Simulation summary

Crystal & Symmetry & Case & Functional & Remark & Result \\
\hline
(110) B2 PdAl surface & #221 & - & the study of adsorption in the RPA (on RPBE's orbitals and structures) & - & RPA site-preference energy of CO (top minus best other site) -0.22 eV \\
tetragonal Ca4Al6WO16 & #82 & - & r2SCAN meta-GGA & - & basal-plane hole effective mass 8.7 m_e; hole effective mass along the c axis 8.2 m_e \\
(01-11) trigonal Ca10(PO4)6Se surface & #147 & half a plane of O termination above half a plane of Ca, half a plane of O and O, from the bulk band edges & HSE06 hybrid DFT & - & surface ionization potential (IP) 5.4 eV \\
rhombohedral ordered Hg0.2Zn0.8Te & #160 & under uniaxial strain of +3% in the [1-100] direction & Stillinger-Weber (force field) & without LO-TO splitting & highest phonon wavenumber at q = 0 (without LO–TO splitting) 273 cm⁻¹ \\
orthorhombic ordered Sn0.875Ge0.125O2 & #71 & Al atom occupying a Sn lattice site, under growth conditions most conducive to the defect, on the 2a site at (0, 0, 0) & r²SCAN with HSE06 band edges & further charges may be stable & E_form at the VBM (q = +1) 2.11 eV; E_form at the VBM (q = 0) 1.90 eV; E_form at the VBM (q = -1) 2.86 eV \\
monoclinic tungsten dioxide & - & - & DFT-LDA & - & W spin moment 0.00 μB \\
cubic thallium tantalum selenide & #217 & conduction electrons & HSE06 + spin-orbit coupling & - & S at carrier concentration 1e+18 cm⁻³ and T = 900 K -713 μV K⁻¹; S at carrier concentration 1e+19 cm⁻³ and T = 900 K -515 μV K⁻¹; S at carrier concentration 1e+20 cm⁻³ and T = 900 K -322 μV K⁻¹; S at carrier concentration 1e+21 cm⁻³ and T = 900 K -149 μV K⁻¹ \\
rhombohedral AcCmN2 & #166 & - & r2SCAN meta-GGA & - & spin-orbit-corrected formation energy per atom -1.362 eV per atom; DOS(EF) (with SOC) 0.05 per eV per atom \\
monoclinic Na5TcO6 & #12 & - & r2SCAN meta-GGA & - & CBM effective mass 2.10 m_e \\
orthorhombic Ti6Nb5Pd & #71 & - & r2SCAN meta-GGA & - & largest spin magnetic moment in an atom-centered sphere 0.40 μB \\
rhombohedral CdCu4S4Se & #160 & - & r2SCAN meta-GGA & - & E_f -0.3 eV per atom \\
Pt2Cu3 & Pm & neutral Cu-on-Pt antisite (site 1 of 4), 30-atom cell, Cu-rich & DFT (PBEsol) & - & E_form -0.1 eV \\
(100) inverse spinel nickel gallate surface & #91 & half a plane of O termination above half a plane of Ga2O2 and NiGa3O4, from the bulk band edges & HSE06 hybrid DFT & - & surface electron affinity 4.2 eV \\
tetragonal NbRh6Sn & #123 & - & r2SCAN meta-GGA & - & L* (CIELAB colour) 84; CIE a* -2; color parameter b* -1; CIELAB chroma 2 \\
monoclinic Pt5Zn & #12 & - & r2SCAN meta-GGA & - & absorption cross section per unit volume of a small sphere in water from 400 to 700 nm 14 μm²/μm³; absorption cross section per unit volume of a small sphere in water from 700 to 1350 nm 2.6 μm²/μm³ \\
tetragonal BaPdAuGa2 & #129 & - & r2SCAN meta-GGA & - & Ba-5d N(EF) per eV per Ba atom 0.43; Pd-4d N(EF) per eV per Pd atom 0.19; Au-5d N(EF) per eV per Au atom 0.085; Ga-4s N(EF) per eV per Ga atom 0.056; Ga-4p N(EF) per eV per Ga atom 0.53 \\
tetragonal Ti3Rh2 & #123 & - & r2SCAN meta-GGA & - & shortest Ti–Rh distance 2.65 Å; smallest titanium–titanium separation d_min 2.79 Å \\
BaSc2S4 & Cmcm & - & r2SCAN meta-GGA & - & bulk modulus divided by modulus of rigidity 1.81; longitudinal wave velocity 5.79 km s⁻¹; transverse sound velocity 3.26 km s⁻¹; average sound speed v_avg 3.63 km s⁻¹; TD 381 K; amorphous limit of the lattice thermal conductivity 0.85 W/(m·K) \\
film of niobium triselenide (001) on SiGe(110) & - & - & r²SCAN+rVV10 & this method failed a lab check: work of separation & work of separation W_sep 1.21 J m-2 \\
hexagonal CsY2InS4 & #187 & - & r²SCAN+rVV10 & - & CBM effective mass 0.77 m_e \\
monoclinic Sr2AlGeP & #11 & 600 K & r²SCAN+rVV10 & - & median phonon group velocity (heat-carrying modes, minimum-κ direction) 1.5 km s⁻¹; median phonon lifetime (heat-carrying modes, minimum-κ direction) 7.5 ps \\
monoclinic Ag2ScSn3Se6 & #12 & - & r2SCAN meta-GGA & - & DOS at EF 0.22 per eV per atom \\
trigonal ordered AgGa0.25Al1.75 & #164 & - & r2SCAN meta-GGA & - & DOS at EF 0.29 per eV per atom \\
hexagonal LuAu2 & #191 & under uniaxial strain of +2.4% in the [0001] direction & HSE06 hybrid DFT & - & lowest q = 0 optical phonon frequency ν_opt (minus sign if imaginary) 44.58 cm⁻¹ \\